Simulation summary

Formula & Space group & Method & Adhesion work on the Mg(0001) surface (r2SCAN meta-GGA) [J/m^2] & Interfacial energy with Mg(0001) (r2SCAN) [J/m^2] & Wetting ratio with the magnesium (0001) surface calculated using the r²SCAN meta-GGA \\
\hline
Zr$_{6}$ZnTl & No. 123 & r²SCAN & 2.10 & 0.15 & 1.721 \\